1. ZrSiS0.25Se0.75 [#129], chemically disordered alloy: DFT (r2SCAN) mixing enthalpy 6.3 meV per atom, interaction parameter of mixing Ω_mix 0.100 eV per shared site, mass per unit volume 5.63 g/cm3, unit-cell volume increase over the Vegard value -0.2 %
2. V3Ge0.75As0.25 [#223], chemically disordered alloy: DFT (r2SCAN) mixing enthalpy -1.1 meV per atom, interaction parameter of mixing Ω_mix -0.023 eV per shared site, net spin magnetization 0.00 μB/atom, mass per unit volume 7.10 g/cm3, unit-cell volume increase over the Vegard value 0.1 %